Computed values

We ran GGA-PBEsol on Ge<sub>2</sub>ZrSnO<sub>6</sub> in Pm, #6 and found that its unit cell volume (Z = 1) is 139.6 Å³.

We ran GGA-PBE on Mg<sub>3</sub>CdO<sub>4</sub> in Pm-3m, #221 and found that its cell volume is 87.21 Å³ and its number of atoms in the cell is 8.

When Pb<sub>3</sub>Hg<sub>2</sub>Te<sub>5</sub> in R-3m, #166 is calculated with GGA-PBEsol, the unit cell volume (hexagonal axes) is 922.7 Å³ and the number of formula units Z is 3.

When Pt in Fm-3m, #225 is calculated with GFN1-xTB (tight binding), the unit-cell volume is 69.27 Å³ and the number of atoms in the cell is 4.

We ran r²SCAN on Mg<sub>2</sub>Ru<sub>2</sub>In in Cmmm, #65 and found that its cell volume is 182.4 Å³ and its number of formula units Z is 2.

When UH4C8O6 in P-1 is calculated with r²SCAN+rVV10, the cell volume is 217.7 Å³ and the number of formula units Z is 1.

We ran GGA-PBEsol on MgCuNi<sub>2</sub>C in P4/mmm, #123 and found that its conventional cell volume (5 atoms) is 55.29 Å³.

We ran GFN1-xTB (tight binding) on Ga4Al2As3P3 in P1 and found that its volume of the unit cell (12 atoms) is 269.9 Å³.

When InHf<sub>4</sub>N<sub>3</sub> in P6<sub>3</sub>/mmc, #194 is calculated with r²SCAN, the unit cell volume is 226.1 Å³ and the number of formula units Z is 2.

When MgThSe<sub>3</sub> in Pnma, #62 is calculated with r²SCAN+rVV10, the unit cell volume (20 atoms) is 485.6 Å³.

We ran r²SCAN+rVV10+SOC on C<sub>22</sub>H<sub>12</sub>Se<sub>4</sub> in P-1, #2 and found that its cell volume V is 864.2 Å³ and its number of formula units Z is 2.

We ran MACE-MPA-0 (machine-learned potential) on TaNbP<sub>2</sub> in P-6m2, #187 and found that its unit cell volume is 61.92 Å³ and its number of formula units Z is 1.

We ran GGA-PBEsol on Ru2Ta2C3 in C2/m and found that its unit cell volume is 162.4 Å³, its number of formula units Z is 2 and its volume per atom is 11.60 Å³.

We ran HSE on Zn<sub>7</sub>S<sub>3</sub>Te<sub>4</sub> in Imm2, #44 and found that its cell volume V is 695.6 Å³, its number of formula units Z is 2 and its volume per atom is 24.84 Å³.

We ran vdW-DF-C09 on BaSr<sub>3</sub>O<sub>3</sub> in R3m, #160 and found that its volume of the unit cell (hexagonal axes, Z = 3) is 559.0 Å³.

When In<sub>5</sub>P<sub>2</sub>As<sub>3</sub> in C2, #5 is calculated with PET-MAD-S 1.6 (machine-learned potential), the cell volume is 546.0 Å³, the number of formula units Z is 2 and the volume per atom is 27.30 Å³.

We ran PET-OMAD-S (machine-learned potential) on CaYIr2Rh2 in Imm2 and found that its unit-cell volume (12 atoms) is 207.5 Å³.

We ran r²SCAN+rVV10 on CaBi<sub>2</sub> in Cmcm, #63 and found that its unit cell volume (Z = 4) is 366.6 Å³.

When DyAl3 in Pm-3m is calculated with SevenNet-l3i5 (machine-learned potential), the unit cell volume is 77.24 Å³ and the number of atoms in the cell is 4.

We ran MACE-MPA-0 (machine-learned potential) on Fe2TeSeS2 in Pm and found that its volume of the conventional unit cell is 97.06 Å³, its number of formula units Z is 1 and its volume per atom is 16.18 Å³.

When Au<sub>3</sub>Ge in Imm2, #44 is calculated with r²SCAN, the conventional cell volume is 148.4 Å³ and the number of formula units Z is 2.

We ran GGA-PBEsol on AuPd<sub>4</sub> in I4/mmm, #139 and found that its unit cell volume (10 atoms) is 151.4 Å³ and its volume per atom is 15.14 Å³.

We ran optB88-vdW+U on EuCu2Al in R-3m and found that its cell volume (hexagonal axes) is 247.5 Å³ and its number of formula units Z is 3.

We ran r²SCAN+rVV10 on HfPb in Fm-3m, #225 and found that its volume of the unit cell is 201.4 Å³ and its number of formula units Z is 4.